Simulation summary

Sn8Pt5Pd (No. 10) by DFT-r2SCAN (remark: doubtful: it includes the strain energy of another functional's geometry) → mixing enthalpy with respect to R-3m Pt3Sn4 and R-3m Pd3Sn4 -6.193 meV per atom